Computed values

formula & space group & system & method & lattice thermal conductivity along c at 300 K by the Boltzmann equation in r2SCAN+U [W/(m K)] \\
\hline
RaNiO$_3$ & No. 194 & temperature: 300 & r2SCAN+U & 55.28 \\